Computed values

When the potassium gallium arsenide K₂Ga₂As₃ (space group P2₁/c) (uniaxial strain ∥ [100]: +0.75%) is calculated with HSE06 hybrid DFT, the maximum first-shell K–neighbour separation r_max is 3.708 Å and the average transverse strain is -0.143 %.